With r²SCAN, we obtain for Nb2Mn2Ni2AlGa (space group P-4m2) a cell volume V of 105.2 Å³ and a number of atoms in the cell of 8.
With WC, we obtain for Ti2VC3 (space group P-3m1) a cell volume V of 57.26 Å³, a number of formula units Z of 1 and a volume per atom of 9.543 Å³.
Calculations on SnSi6C7 (space group R3m) with PET-MAD-S 1.6+D3(BJ) (machine-learned potential) yield a cell volume V (hexagonal axes) of 463.9 Å³, a number of atoms in the cell of 42 and a volume per atom of 11.05 Å³.
Calculations on GeBi2Te4 (space group R3m) with rev-vdW-DF2 yield a cell volume V (hexagonal axes) of 684.0 Å³ and a number of atoms in the cell of 21.
Calculations on PdPtNi2GeSi (space group P4mm) with MACE-MPA-0 (machine-learned potential) yield a cell volume V (Z = 1) of 80.37 Å³ and a volume per atom of 13.39 Å³.
With optB88-vdW, we obtain for BaAlSiH (space group P3m1) a cell volume V of 85.15 Å³ and a number of atoms in the cell of 4.
With r2SCAN+rVV10, we obtain for RuO2 (space group P4_2/mnm) a cell volume V of 61.92 Å³ and a number of atoms in the cell of 6.
Calculations on LaIn3 (space group Pm-3m) with BEEF-vdW yield a cell volume V of 112.8 Å³, a number of formula units Z of 1 and a volume per atom of 28.19 Å³.
Calculations on KTaSe3 (space group R3m) with r²SCAN yield a cell volume V (hexagonal axes) of 408.9 Å³ and a number of formula units Z of 3.
With r²SCAN, we obtain for ZrCrN2 (space group P-6) a cell volume V (Z = 3) of 130.0 Å³.
With MACE-MPA-0 (machine-learned potential), we obtain for Li4Sr3SnSiN6 (space group Cm) a cell volume V (30 atoms) of 409.9 Å³ and a volume per atom of 13.66 Å³.
With SevenNet-l3i5 (machine-learned potential), we obtain for cubic antiperovskite Sr3GeO (space group Pm-3m) a cell volume V of 131.2 Å³ and a number of atoms in the cell of 5.
Calculations on CrPt9Ag2 (space group P4/mmm) with MACE-MPA-0 (machine-learned potential) yield a cell volume V of 186.9 Å³ and a number of formula units Z of 1.
With BEEF-vdW, we obtain for Cs2MoOF5 (space group I4mm) a cell volume V of 418.3 Å³, a number of formula units Z of 2 and a volume per atom of 23.24 Å³.
With PBE, we obtain for Hf2NiCu (space group Amm2) a cell volume V (Z = 2) of 133.9 Å³.
Calculations on Ba2TiSnSe6 (space group Fm-3m) with MACE-MPA-0 (machine-learned potential) yield a cell volume V (40 atoms) of 1138 Å³ and a volume per atom of 28.46 Å³.
Calculations on SiTeS (space group P21/c) with HSE06+D3 yield a cell volume V (Z = 4) of 324.7 Å³ and a volume per atom of 27.06 Å³.
Calculations on CaTiIr2Ge (space group I-4m2) with r²SCAN yield a cell volume V (10 atoms) of 184.8 Å³ and a volume per atom of 18.48 Å³.
Calculations on LuNiC2 (space group P4/nmm) with PET-OMat-S (machine-learned potential) yield a cell volume V of 88.13 Å³ and a number of formula units Z of 2.
With r²SCAN, we obtain for K2HgSe (space group Fm-3m) a cell volume V (Z = 4) of 501.0 Å³.
With HSE06, we obtain for HfZrRuZn (space group I4/mmm) a cell volume V of 282.3 Å³ and a number of atoms in the cell of 16.
Calculations on Tl3SbS4 (space group I-43m) with r2SCANh yield a cell volume V of 470.2 Å³ and a number of atoms in the cell of 16.
Calculations on Sc2HfN (space group P6_3/mmc) with r²SCAN yield a cell volume V (16 atoms) of 277.3 Å³.
With BLYP, we obtain for MgHf3N4 (space group Pm-3m) a cell volume V (8 atoms) of 93.77 Å³.
With HSEsol, we obtain for TiPtGe (space group P-6m2) a cell volume V (3 atoms) of 44.53 Å³.
Calculations on ZrTi3Ge4Si4 (space group C222) with PET-OMat-S (machine-learned potential) yield a cell volume V of 379.4 Å³, a number of formula units Z of 2 and a volume per atom of 15.81 Å³.
With r²SCAN, we obtain for Ag3(PF6)Br2 (space group C2/m) a cell volume V of 418.8 Å³, a number of formula units Z of 2 and a volume per atom of 17.45 Å³.
With HSE06, we obtain for half-Heusler TiPtSn (space group F-43m) a cell volume V of 234.5 Å³ and a number of formula units Z of 4.
Calculations on Ti2BP (space group P6_3/mmc) with LDA yield a cell volume V of 102.4 Å³ and a number of formula units Z of 2.
With r²SCAN, we obtain for Sc3Zr3RuTe2 (space group P-62m) a cell volume V of 192.2 Å³ and a number of atoms in the cell of 9.
Calculations on WMo2N3 (space group Cmc2_1) with PBEsol yield a cell volume V (Z = 4) of 235.8 Å³.
With r2SCAN+rVV10, we obtain for ZrSi6C7 (space group R3m) a cell volume V (hexagonal axes, 42 atoms) of 465.7 Å³.